First-principles data

According to DFT (r2SCAN), monoclinic OsSbS [P2₁/c] has a S_vib(50 K) of 5.1 J/(mol K), a S_vib(100 K) of 22.2 J/(mol K), a S_vib(200 K) of 56.1 J/(mol K), a S_vib(298 K) of 81.6 J/(mol K), a S_vib(600 K) of 130.8 J/(mol K) and a S_vib(1000 K) of 168.3 J/(mol K).

According to r2SCAN+rVV10, MgAl2Se4 [R-3m] has a S_vib(50 K) of 23.1 J/(mol K), a S_vib(100 K) of 72.1 J/(mol K), a S_vib(200 K) of 156.1 J/(mol K), a S_vib(298 K) of 216.3 J/(mol K), a S_vib(600 K) of 331.8 J/(mol K) and a S_vib(1000 K) of 420.0 J/(mol K).